SrV4O9 (P4/n, tetragonal) by r²SCAN, with HSE06's ε∞ => highest Γ-point phonon frequency including LO–TO splitting 1083 cm⁻¹, largest principal refractive index 1.88
Gd6TeO12 (R-3, rhombohedral) by r²SCAN, with HSE06's ε∞ => highest Γ-point phonon frequency including LO–TO splitting 685 cm⁻¹, largest principal refractive index 1.97